Calculated properties

rhombohedral Co<sub>3</sub>Lu (R-3m, No. 166)
functional: MACE-MPA-0 (a learned potential that was trained on PBE), at its own relaxed structure and not DFT's
unit-cell volume (hexagonal axes, 36 atoms): 511.9 Å³
volume per atom: 14.22 Å³

triclinic Ga<sub>3</sub>AlSr<sub>6</sub>As<sub>8</sub> (P1, No. 1)
functional: DFT-PBEsol
unit-cell volume: 475.6 Å³
number of formula units Z: 1